Compound	Method	Hole barrier from the film into the substrate [eV]	Electron barrier from the substrate into the film [eV]
Hg₂GeSe₄ (001) [I-4]/Ba₃As₂O₈ (01-15) [R-3m] heterojunction	r²SCAN+rVV10 with HSE06 band edges	2.30	-2.84
P212121 Ag2GeO3(001) on P42/mnm SnO2(110), fit 2	r²SCAN+rVV10 with HSE06 band edges	1.82	0.207